Simulation summary

formula	symmetry	method	remark	result
YC3O6H3	R3m	PBEsol	-	cell volume V (hexagonal axes) 363.5 Å³; number of atoms in the cell 39; volume per atom 9.321 Å³
YPd2In	Fm-3m	r2SCAN	-	cell volume V 307.7 Å³; number of formula units Z 4
Pt5Cu	P4/mmm	PET-OMat-S (machine-learned potential)	-	unit cell volume 89.98 Å³; number of atoms in the cell 6; volume per atom 15.00 Å³
Ti2V2Cr	Fmmm	MACE-MPA-0 (machine-learned potential)	-	unit cell volume 284.0 Å³; number of formula units Z 4
PtNiCu2Al6	P3m1	EAM (force field)	-	unit cell volume 159.0 Å³; number of formula units Z 1
Ti3Ag5	Amm2	EAM (force field)	-	unit cell volume (16 atoms) 280.8 Å³
NaBiTi2O6	P4mm	LDA+U	doubtful: it relaxed to a cell whose proportions differ from the given one's by over 8%	cell volume V (Z = 1) 117.3 Å³
BeZnO2	I-42d	HSE06	-	unit cell volume (16 atoms) 144.6 Å³; volume per atom 9.036 Å³
Hf2CN	P4/mmm	PBEsol	-	unit cell volume (Z = 1) 47.04 Å³
ilmenite-type CdTiO3	-	r2SCAN	-	unit cell volume (hexagonal axes, 30 atoms) 357.5 Å³; volume per atom 11.92 Å³
MgSO4	Cmcm	MACE-MPA-0 (machine-learned potential)	-	unit cell volume 294.8 Å³; number of atoms in the cell 24; volume per atom 12.28 Å³
Y5SiTe4	I4/m	r²SCAN+rVV10	-	unit cell volume 567.2 Å³; number of formula units Z 2